crystal  space group  theory  result
Eu2CuO4  I4/mmm  r2SCAN+U  electron occupation of the 5d subshell per europium atom 1.2; occupied Eu 5d band center relative to the valence band maximum -2.97 eV; electron occupation of the 4f subshell per europium atom 6.2; occupied Eu 4f band center relative to the valence band maximum -1.04 eV; electron occupation of the 3d subshell per copper atom 9.2; occupied Cu 3d band center relative to the valence band maximum -4.38 eV
RbAgCdBr4  P21/m  r2SCAN+rVV10  energy above the convex hull 72 meV/atom; atomization energy per atom 2.71 eV per atom; calculated density 4.70 g/cm3
Na2SrMnBr8  P2/m  r2SCAN+U+rVV10 shifted to the HSE06 gap  static refractive index n(0) 2.56; ε∞ 6.56; n at 589 nm 1.70; long-wavelength refractive-index anisotropy 0.509; optical anisotropy Δn (589 nm) 0.679; absorption threshold for vertical transitions at α = 1 μm⁻¹ 0.81 eV
Ag₂V₂O₇  C2/m, no. 12  r2SCAN meta-GGA  minimum V–O interatomic distance 1.68 Å; minimum Ag–O interatomic distance 2.11 Å